When Ba2IrZn3As4 (C2/m) is calculated with DFT-PBE, the ρ_calc is 6.99 g/cm³, the ΔE vs. competing phases is 111 meV/atom, the cohesive energy is 3.20 eV/atom and the DOS at the Fermi level is 0.44 per eV per atom. When Mg2ZnN2 (P21/m) is calculated with r2SCANh, the theoretical energy gap is 2.04 eV. We ran DFT (LDA) on a 2D sheet of VS2 (2L, parallel, top-layer S over bottom-layer V) (remark: doubtful) and found that its workfunction is 6.31 eV. We ran DFT-r2SCAN on the ThAl2Si2 (0001) surface (P-3m1) and found that its r²SCAN barrier height E_b for dissociative chemisorption of gaseous H2O is 0.00 eV, its DFT-r2SCAN reaction barrier for H2O dissociation from the adsorbed molecular precursor is 0.53 eV, its E_TS(H2O dissociation, r²SCAN) is -0.10 eV, its r2SCAN-calculated energy of nondissociative adsorption of H2O is -0.63 eV and its E_FS(H2O dissociation, adjacent fragments, r²SCAN) is -0.79 eV. We ran WC on WMoSi (R3m) and found that its DOS near E_F (about ±0.2 eV) is 1.048 states/eV per atom and its average v_F is 3.844 10⁵ m/s. We ran HSE06+D3 on YOF (R-3m) (non-spin-polarized) and found that its formation energy per atom is -4.09 eV/atom. When BiSI (P3m1) is calculated with r2SCAN+D4, the electron DOS mass is 1.82 m_e, the minimum interband spacing to the next-higher band over near-edge electron states is 0.68 eV, the smallest principal value of the conduction-band effective mass tensor is 1.28 m_e, the m*_e along the heaviest axis is 2.13 m_e, the energy separation to the next conduction band at the CBM is 0.71 eV and the m*_DOS,h is 6.16 m_e. When BaIn4Sn4 (I4/mmm) is calculated with r2SCAN+rVV10, from the optical spectrum, the ω_p,intra is 3.20 eV. When antifluorite Rb2Se (Fm-3m) is calculated with PW91, the average electron effective mass is 0.33 m_e. We ran DFT-r2SCAN on Mg2Ir3Ge (P-3m1) and found that its ρ_calc is 13.62 g/cm³, its ΔE vs. competing phases is -8 meV/atom, its cohesive energy is 5.22 eV/atom and its DOS at the Fermi level is 0.19 per eV per atom. When Ru2SiP (Pmc2_1) is calculated with DFT-PBEsol, the mean atomic volume is 13.1 Å³ per atom. When LiSiB (F-43m) is calculated with DFT-HSE06, the theoretical E_g (direct) is 2.86 eV and the ρ_calc is 2.31 g/cm³.